Sc$_{3}$ZrPt$_{4}$ (I4/mmm) by r2SCAN => energy above hull 72 meV/atom, cohesive energy 6.28 eV/atom, states at Fermi level 0.69 per eV per atom, unenhanced Sommerfeld coefficient 13.04 mJ/(mol K²), density 11.59 g/cm³, formation energy with spin-orbit coupling -1.198 eV/atom
Co$_{2}$Ga$_{2}$Sn (P$\bar{3}$m1) by r2SCAN => energy above hull 126 meV/atom, cohesive energy 3.70 eV/atom, states at Fermi level 0.55 per eV per atom, unenhanced Sommerfeld coefficient 6.50 mJ/(mol K²), density 8.39 g/cm³, formation energy with spin-orbit coupling -0.025 eV/atom